Calculated properties

Within r2SCAN+rVV10, Mo6Ta7CsN18 (space group #189) is found to have a volume of 13 Å³ per atom.

The point defect O_{Br} in zirconium nitride bromide (space group #166) was studied in r2SCAN+rVV10 with HSE06 band edges, where its transition level below conduction band (+1/0) equals 2.31 eV, its transition level above valence band (0/-1) equals 0.12 eV and its transition level below conduction band (0/-1) equals 2.25 eV.

Within r2SCAN+rVV10, PuRbSiS4 (space group #2) is found to have an electron density of states mass of 9.1 m_e, an effective density of conduction states at 300 K of 6.9e+20 per cm³, a distance to the next conduction band of its spin of 0.02 eV, a distance to the conduction bottom of the other spin of 1.60 eV, a hole mass of 29 m_e and a hole density of states mass of 12 m_e.

Ag6S2F3 (space group P-1) was studied in r²SCAN, where its formation energy equals -0.7 eV per atom.

Ir5Ta (space group #12) was studied in r²SCAN, where its density of states within about 0.2 eV of the Fermi level equals 0.811 states/eV per atom, its shear modulus (Hill average) equals 204.2 GPa, its Young's modulus (Hill average) equals 512.8 GPa, its Poisson's ratio (Hill average) equals 0.256, its longitudinal speed of sound in a polycrystal equals 5.377 km/s and its transverse speed of sound in a polycrystal equals 3.080 km/s.

Within r²SCAN, BiInTi6 (space group #200) is found to have a states at Fermi level with spin-orbit coupling of 0.69 per eV per atom.

Within HSE06, the point defect La_{Sc} in Ga3RhSc3Si2 (space group #157) (1 out of 9) (remark: doubtful: it includes the strain energy of another functional's geometry) is found to have a substitution energy of 0.9 eV.

Within rVV10, a sheet of LuOBr (space group R-3m) (2 layers) is found to have a cleavage energy of 0.3 J/m².

YB2 on InAlAs2(110) was studied in r²SCAN, where its interface energy equals 0.53 J/m².

The N_{O}–Al_{Si} pair in zircon-type hafnium silicate was studied in HSE06 (remark: Al_Si–N_O(+4) has rearranged away from the named sites), where its transition level above valence band (+4/+3) equals 1.32 eV and its transition level below conduction band (+4/+3) equals 5.92 eV.

Mo6TaTi2 (space group #12) was studied in rev-vdW-DF2 (remark: doubtful: it includes the strain energy of another functional's geometry), where its formation energy equals -0.1 eV per atom.

UKS2 (space group #166) was studied in r2SCAN+rVV10, where its wavelength (dip in reflectance) equals 570 nm and its reflectance (dip in reflectance) equals 8 %.

Mn2Lu (space group #63) was studied in r²SCAN, where its elastic constant (C11) equals 136 GPa, its elastic constant (C12) equals 22.8 GPa, its elastic constant (C13) equals 13.6 GPa, its elastic constant (C22) equals 129 GPa, its elastic constant (C23) equals 26.2 GPa and its elastic constant (C33) equals 144 GPa.

Within r2SCAN + SOC, p-type conduction in KNOF2 (space group #62) (remark: The holes are so heavy that they may hop rather than move in bands, which the calculation assumes) is found to have a highest power factor over relaxation time (300 K) of 9.8 ×10¹⁰ W/(m K² s), a highest power factor over relaxation time (600 K) of 8.7 ×10¹⁰ W/(m K² s) and a highest power factor over relaxation time (900 K) of 7.6 ×10¹⁰ W/(m K² s).

The (110) facet of B2 GaRu (GaRu termination above GaRu) was studied in r²SCAN, where its work function equals 4.7 eV.

Electrons in the conduction band of Li3GaB2O6 (space group #2) was studied in HSE06 + SOC, where its Seebeck coefficient at 900 K (doping 1e+18 per cm³) equals -578 μV/K, its Seebeck coefficient at 900 K (doping 1e+19 per cm³) equals -380 μV/K, its Seebeck coefficient at 900 K (doping 1e+20 per cm³) equals -192 μV/K and its Seebeck coefficient at 900 K (doping 1e+21 per cm³) equals -54 μV/K.

Within r²SCAN, RbKAgF6 (space group Cm) is found to have a rms displacement at 298 K (Rb, a) of 0.127 Å, a rms displacement at 298 K (Rb, b) of 0.125 Å, a rms displacement at 298 K (Rb, c) of 0.132 Å, a rms displacement at 298 K (K, a) of 0.155 Å, a rms displacement at 298 K (K, b) of 0.153 Å and a rms displacement at 298 K (K, c) of 0.167 Å.

Within PBEsol, RuAl2 (space group #123) is found to have a volume of 17 Å³ per atom.

ordered ScSe0.5S0.5 (space group #194) was studied in r²SCAN, where its interband ε2 (0.5 eV) equals 62, its interband ε2 (0.75 eV) equals 49, its interband ε2 (1 eV) equals 28, its interband ε2 (1.25 eV) equals 15, its interband ε2 (1.5 eV) equals 14 and its interband ε2 (2 eV) equals 10.

Ni6WTa (space group #25) was studied in r²SCAN (remark: metallic, and in good metals electrons carry most of the heat), where its bulk over shear modulus equals 2.59, its longitudinal sound speed equals 5.56 km/s, its transverse sound speed equals 2.80 km/s, its mean sound speed equals 3.14 km/s, its Debye temperature equals 411 K and its minimum lattice thermal conductivity equals 1.2 W/(m K).

Within r²SCAN, RhNb (space group #10) is found to have an elastic constant (C44) of 57.6 GPa, an elastic constant (C15) of 15.0 GPa, an elastic constant (C25) of -9.6 GPa and an elastic constant (C46) of 13.0 GPa.

Within r2SCAN+rVV10 shifted to the HSE06 gap, RaB2H6 (space group #160) is found to have a refractive index at 589 nm (across c) of 1.82 and a refractive index at 589 nm (along c) of 1.79.

GeSi6C (space group P3m1) was studied in GFN1-xTB (tight binding), where its volume equals 20 Å³ per atom.

Within r2SCAN and r2SCAN+rVV10, C3HO6Tb (space group #62) (remark: has imaginary modes) is found to have an electronic permittivity of 2.90, an ionic permittivity of 3.63, a refractive index of 1.70, a birefringence of 0.046, a reflectance below the gap of 0.068 and an electronic polarisability of 11.1 Å³ per formula unit.